Simulation summary

formula & space group & method & density of electronic states at ε$_F$ [per eV per atom] \\
\hline
gold indium antimonide Au$_3$In$_2$Sb$_2$ & C2/m & r2SCAN & 0.37 \\